DFT results

With HSE06, we obtain for Cs<sub>2</sub>PoBr<sub>2</sub>Cl<sub>4</sub> [I4/mmm] a calculated least direct gap of 3.90 eV, a calculated band gap with spin-orbit coupling of 2.53 eV and a calculated least direct gap with spin-orbit coupling of 2.96 eV.